First-principles data

Task: estimate the DFT (PBE) result for cubic perovskite MgSnO3.
Answer: conventional cell volume (Z = 1) 64.73 Å³ and volume per atom 12.95 Å³

Task: estimate the EAM (force field) result for PtNi (P213).
Answer: cell volume V (8 atoms) 102.4 Å³ and volume per atom 12.80 Å³

Task: estimate the DFT (PBE) result for Sn2GeSi5 (Cmm2).
Answer: unit cell volume 388.4 Å³ and number of formula units Z 2

Q: What does DFT (PBEsol) give for lanthanum zinc germanide (LaZn2Ge2) (P-3m1)?
A: The volume of the unit cell (5 atoms) is 106.5 Å³ and the volume per atom is 21.30 Å³.

Task: estimate the r2SCAN+rVV10 result for Ni3BiN (P4/mmm).
Answer: unit cell volume (20 atoms) 286.8 Å³

Task: estimate the DFT (LDA) result for TlSe-type TlInS2.
Answer: unit-cell volume 378.9 Å³ and number of atoms in the cell 16

Task: estimate the DFT (LDA) result for titanium aluminum oxide (Ti6Al2O) (P-3m1).
Answer: unit cell volume (Z = 1) 127.8 Å³

Q: What does DFT (r2SCAN) give for the La-Al-Sn compound LaAlSn (I4_1md)?
A: The unit cell volume (12 atoms) is 324.2 Å³ and the volume per atom is 27.02 Å³.

Task: estimate the DFT (r2SCAN) result for RbCa2BO3Br2 (R32).
Answer: cell volume V (hexagonal axes) 796.6 Å³ and number of atoms in the cell 27

Task: estimate the r2SCAN-L result for Sc2NS (R-3m).
Answer: cell volume V (hexagonal axes, Z = 3) 171.5 Å³ and volume per atom 14.29 Å³

Task: estimate the DFT (PBEsol) result for titanium gallium nitride (Ti6Ga2N) (P4/mmm).
Answer: unit-cell volume 129.8 Å³ and number of formula units Z 1

Q: What does DFT (LDA) give for the Co-Cu-Sn compound CoCuSn4 (P4/mmm)?
A: The unit cell volume is 118.8 Å³ and the number of formula units Z is 1.